DFT results

According to r²SCAN with HSE06 band edges, a carbon atom occupying a phosphorus lattice site in InZnPS (space group R3m, #160) has an E(0/−) - E_VBM of 0.05 eV and an E_CBM - E(0/−) of 1.64 eV.

According to DFT-HSE06, Al substituting for Mg in MgHf2In3 (space group Cmmm) (1 in 6) has a DOS within ~0.4 eV of EF of 0.315 states/eV per atom.

According to DFT-r2SCAN, HfVCr (space group Imma) has a real permittivity ε′ at 633 nm of -7.4 and an imaginary dielectric function ε2(633 nm) of 34.

At the DFT-r2SCAN level, Zn₃Ta₄Zr₂C₃ (space group C2/c, #15) shows a Vzz(Zr) of 9.50 ×10²¹ V/m², an EFG asymmetry parameter η at the Zr site of 0.18, a magnitude of CQ(Zr) of 40.4 MHz and a highest nuclear quadrupole resonance frequency of zirconium of 12.1 MHz.

According to DFT-r2SCAN, TmCoSn (space group Pnma) has a C44 of 56.1 GPa, a C55 of 57.1 GPa and a C66 of 55.9 GPa.

At the r²SCAN+rVV10 level, Tl4SeI2 (space group Pbam) shows an energy above the convex hull of 58 meV atom⁻¹, an E_coh of 2.70 eV atom⁻¹, a volumetric mass density of 7.20 g/cm3 and a SOC-corrected formation energy of -0.474 eV atom⁻¹.

According to DFT-r2SCAN, Pd₃Te₄ (space group C2/m, #12) has a Pd 4d projected DOS at the Fermi level (states/eV per Pd atom) of 0.28, a Te 5s projected DOS at the Fermi level (states/eV per Te atom) of 0.034 and a Te 5p projected DOS at the Fermi level (states/eV per Te atom) of 0.49.

According to rigid-ion Morse (force field), TiAl₂MgO₆ (space group R3, #146) has an average volume per atom of 9.4 Å3/atom.

According to r²SCAN + spin-orbit coupling, PtRhFe₆ (space group P4/mmm, #123) has a spin magnetization μ₀M of 2.17 T.

According to DFT-PBEsol, InCuMn₂ (space group F4̄3m, #216) has a DOS within ~0.2 eV of EF of 0.597 states/eV per atom, a Fermi velocity averaged over the Fermi surface of 2.912 10⁵ m/s, a spin polarisation near the Fermi level of -19.68 % and a maximum local spin moment of 3.237 μB.

According to r²SCAN+rVV10, TbRbSe₂ (space group R3̄m, #166) (at a temperature of 600 K) has a 50% thermal conductivity accumulation frequency of 52 1/cm and a 90% thermal conductivity accumulation frequency of 104 1/cm.

According to DFT-r2SCAN, ZnAgBa₃ (space group C2/m, #12) has a Zn–Zn nearest-neighbor distance of 2.56 angstrom, an Ag–Ag nearest-neighbor distance of 3.00 angstrom, a minimum Ba–Zn interatomic distance of 3.27 angstrom and a minimum Ba–Ag interatomic distance of 3.43 angstrom.

According to DFT-HSE06, the (100) face of HfCu₂Te₃ (space group C2/m, #12) (terminated by Cu over Te, from the bulk band edges) has a surface EA of 4.24 eV.

At the r²SCAN with HSE06 band edges level, Li on Ca's site in titanite-type CaGe2O5 (space group C2/c) (in the growth that favours it most) (remark: further charges may be stable) shows a defect formation energy ΔHD,q (q = +1, EF = EV) of 2.25 eV, a defect formation energy ΔHD,q (q = 0, EF = EV) of 1.69 eV and a defect formation energy ΔHD,q (q = -1, EF = EV) of 3.08 eV.

According to DFT-r2SCAN, Sr2IrTaO6 (space group Fm-3m) has a number of electrons in occupied 5d states per Ir atom of 7.0, an Ir 5d-band center vs. VBM (occupied states) of -3.03 eV, a number of electrons in occupied 5d states per Ta atom of 2.5, a Ta 5d-band center vs. VBM (occupied states) of -5.95 eV, a number of electrons in occupied 2p states per O atom of 5.1 and an O 2p-band center vs. VBM (occupied states) of -4.77 eV.

At the DFT-r2SCAN level, BaAc2O4 (space group Cmcm) shows a volumetric mass density of 7.79 g/cm3, an E_compound − E_competing phases of 57 meV atom⁻¹ and an E_coh of 6.21 eV atom⁻¹.

At the DFT-r2SCAN level, Pt₆Sr₂GeAs (space group C2/m, #12) shows an intensity reflection coefficient at 450 nm of 51 %, an intensity reflection coefficient at 550 nm of 53 %, an intensity reflection coefficient at 633 nm of 53 % and an intensity reflection coefficient at 650 nm of 53 %.

At the DFT-r2SCAN level, ZnRu₂La₂ (space group C2/c, #15) shows a number of electrons in occupied 3d states per Zn atom of 9.9 and an occupied Zn 3d band center relative to the Fermi level of -7.04 eV.

According to r²SCAN + spin-orbit coupling, free holes in CdCu₂GeTe₄ (space group I4̄2m, #121) (remark: The undoped crystal's own electrons and holes change the coefficient by 10 μV/K or more up to 10¹⁹ per cm³ at 300 K, up to 10²⁰ at 600 K and up to 10²⁰ at 900 K, and the second set's often at heavier doping and lower temperature too. Those values, of which some even have their sign reversed, hang on the gap, and on giving electrons and holes the same relaxation time. r2SCAN usually makes a gap too narrow. HSE06 gives these bands a gap of 0.48 eV) has a thermopower at 300 K for a doping level of 1e+18 cm⁻³ of -31 uV/K, a thermopower at 300 K for a doping level of 1e+19 cm⁻³ of 95 uV/K, a thermopower at 300 K for a doping level of 1e+20 cm⁻³ of 85 uV/K and a thermopower at 300 K for a doping level of 1e+21 cm⁻³ of 33 uV/K.

At the HSE06 + spin-orbit coupling level, conduction electrons in TlP₅ (space group Pmc2₁, #26) shows a thermopower at 300 K for a doping level of 1e+18 cm⁻³ of -489 uV/K, a thermopower at 300 K for a doping level of 1e+19 cm⁻³ of -302 uV/K, a thermopower at 300 K for a doping level of 1e+20 cm⁻³ of -154 uV/K and a thermopower at 300 K for a doping level of 1e+21 cm⁻³ of -49 uV/K.

At the DFT-r2SCAN level, MnTcCeSi₂ (space group I4̄m2, #119) shows a Vzz(Tc) of -2.65 ×10²¹ V/m², an EFG asymmetry parameter η at the Tc site of 0.00, a magnitude of CQ(Tc) of 8.28 MHz, a highest nuclear quadrupole resonance frequency of technetium of 1.38 MHz, a Vzz(Mn) of 2.62 ×10²¹ V/m² and an EFG asymmetry parameter η at the Mn site of 0.00.

According to DFT-r2SCAN, Ag₂Y₂Se₃S (space group Cm, #8) (remark: without LO-TO splitting) has a highest phonon wavenumber at q = 0 (without LO–TO splitting) of 276 1/cm.

At the DFT-r2SCAN level, Al₂GaV₂ (space group C2/c, #15) shows a number of electrons in occupied 3p states per Al atom of 2.3 and an occupied Al 3p band center relative to the Fermi level of -3.90 eV.

According to DFT-r2SCAN, Al₃Rh₂Y (space group P6/mmm, #191) has a hyperbolic bandwidth of 0.00 eV and an average imaginary part of the interband relative permittivity (800–2500 nm) of 33.